Simulation summary

hexagonal gallium telluride (space group P63/mmc, hexagonal), holes by PBEsol on HSE06 bands with spin–orbit coupling -> charge-carrier drift mobility μ at a temperature of 300 K 390 cm²/(V s), μ_w (300 K) 72 cm²/(V s), D(300 K) 10 cm²/s, transport relaxation time τ at 300 K 63 fs, acoustic phonon contribution to resistivity (to the nearest 5%) 10, transport effective mass at 300 K 0.28 m_0
ordered ZnSe0.75S0.25 (space group P-43m, cubic), holes by PBEsol on HSE06 bands with spin–orbit coupling -> charge-carrier drift mobility μ at a temperature of 300 K 65 cm²/(V s), μ_w (300 K) 72 cm²/(V s), D(300 K) 1.7 cm²/s, transport relaxation time τ at 300 K 26 fs, acoustic phonon contribution to resistivity (to the nearest 5%) 5, transport effective mass at 300 K 0.70 m_0